HSE predicts that Cd1 Ge1 Mg1 Rh2 [Cm] has a unit-cell volume (10 atoms) of 172.0 Å³.

HSE gives Ag1 Ba1 F1 Se1 [P4/nmm] a volume of the conventional unit cell of 181.2 Å³ and a number of atoms in the cell of 8.